C6H16Ga2Cl4N2 (space group P-1)
functional: rVV10
unit cell volume (Z = 1): 337.2 Å³

Ba1 Ni1 O2 (space group P2₁2₁2₁, #19)
functional: r²SCAN+U
unit cell volume: 248.6 Å³
number of formula units Z: 4

As1 Nb2 P1 (space group Cm, #8)
functional: r²SCAN+rVV10
unit cell volume: 266.5 Å³
number of formula units Z: 4

Ba2 O7 P2 (space group P1, #1)
functional: r2SCAN
unit cell volume: 167.9 Å³
number of atoms in the cell: 11